r²SCAN predicts that NaCl-type MgSe has a highest polar LO phonon frequency of 314 cm⁻¹.